With PBEsol, we obtain for intermetallic Na2Mg5Sn3 in #139 a volume of the conventional unit cell of 509.2 Å³ and a number of atoms in the cell of 20.

Calculations on intermetallic Mg2Ag in #139 with SevenNet-0 (machine-learned potential) yield a volume of the conventional unit cell (6 atoms) of 119.1 Å³ and a volume per atom of 19.84 Å³.

Calculations on chromium germanide (CrGe2) in #180 with PBEsol yield a cell volume (Z = 3) of 121.2 Å³.

Calculations on VRuNiPt in Pmmm with PBEsol yield a cell volume of 51.18 Å³ and a number of formula units Z of 1.

Calculations on intermetallic Ti2MoNi in #123 with MS-PBEl yield a volume of the unit cell of 58.51 Å³ and a number of formula units Z of 1.

With PET-OMat-S (machine-learned potential), we obtain for CuIn4Sb4S in #160 a unit cell volume (hexagonal axes) of 976.4 Å³ and a number of atoms in the cell of 30.

Calculations on silver aluminum sulfide in #115 with ωB97X yield a unit cell volume of 86.37 Å³ and a number of atoms in the cell of 4.

With PBEsol, we obtain for HfTa2VC3 in R3m a conventional cell volume (hexagonal axes) of 251.0 Å³ and a number of formula units Z of 3.

Calculations on manganese uranium oxide (Mn2UO6) in #136 with r²SCAN+U yield a cell volume of 220.9 Å³, a number of atoms in the cell of 18 and a volume per atom of 12.27 Å³.

With r²SCAN+U, we obtain for VO(SeO3) in P21/c a volume of the unit cell of 309.6 Å³ and a number of atoms in the cell of 24.

Calculations on L12 hafnium trialuminide with PET-OMat-S (machine-learned potential) yield a unit cell volume (Z = 1) of 68.33 Å³ and a volume per atom of 17.08 Å³.

With MACE-MPA-0 (machine-learned potential), we obtain for cubic strontium hafnate in #221 a cell volume V (Z = 1) of 70.98 Å³ and a volume per atom of 14.20 Å³.

Calculations on LaMnAsO6 in #149 with PBEsol yield a unit cell volume (Z = 1) of 109.1 Å³.

Calculations on sodium perrhenate in #14 with r²SCAN+rVV10 yield a unit cell volume of 359.8 Å³ and a number of formula units Z of 4.

Calculations on La3In2Ga3O12 in Ia-3d with r²SCANh yield a volume of the unit cell (160 atoms) of 2163 Å³.

Calculations on intermetallic CrPt4Ga2 in #2 with r2SCAN yield a unit cell volume (Z = 2) of 212.1 Å³.

Calculations on Cs2Ag2ThS4 in C2/m with r2SCAN yield a cell volume (18 atoms) of 509.9 Å³ and a volume per atom of 28.33 Å³.

With PET-OMat-S (machine-learned potential), we obtain for ditantalum silicide in #164 a unit-cell volume (Z = 1) of 53.27 Å³.

With PBE, we obtain for palladium monosilicide in #59 a conventional cell volume of 57.84 Å³ and a number of atoms in the cell of 4.

Calculations on yttrium vanadium arsenide (YVAs4) in #31 with LDA yield a cell volume V (12 atoms) of 214.1 Å³ and a volume per atom of 17.84 Å³.

Calculations on Ba2HfZrO6 in Fm-3m with PBEsol yield a unit cell volume of 578.0 Å³, a number of atoms in the cell of 40 and a volume per atom of 14.45 Å³.

With r2SCAN, we obtain for CdPt5Pd2 in I4/mmm a cell volume V of 248.7 Å³, a number of atoms in the cell of 16 and a volume per atom of 15.55 Å³.

Calculations on MgAgIn in F-43m with LAK yield a cell volume V (Z = 4) of 295.4 Å³ and a volume per atom of 24.61 Å³.

With PBEsol, we obtain for intermetallic NbV2Mo in #216 a volume of the conventional unit cell of 234.6 Å³ and a number of formula units Z of 4.

Calculations on intermetallic Pd6AgAlGa in #42 with MACE-MPA-0 (machine-learned potential) yield a conventional cell volume (Z = 4) of 552.6 Å³.

Calculations on barium zinc iron fluoride (BaZnFeF7) in #14 with r²SCAN+U yield a cell volume of 528.0 Å³ and a number of formula units Z of 4.

With TM, we obtain for intermetallic TaAu2 in #139 a unit cell volume of 102.3 Å³ and a number of formula units Z of 2.

With PBEsol, we obtain for intermetallic Zr3PdNi3Bi4 in #6 a unit cell volume (11 atoms) of 222.6 Å³.

Calculations on rock-salt indium antimonide in #225 with PBE yield a volume of the unit cell of 232.8 Å³ and a number of formula units Z of 4.

Calculations on palladium ditelluride in #205 with r²SCAN+rVV10 yield a unit cell volume of 292.6 Å³ and a number of formula units Z of 4.

Calculations on magnesium tantalum carbide (MgTa2C) in #164 with r2SCAN yield a cell volume V of 125.5 Å³ and a number of atoms in the cell of 8.

Calculations on intermetallic MoPt9 in #187 with PBEsol yield a unit cell volume of 151.0 Å³ and a number of atoms in the cell of 10.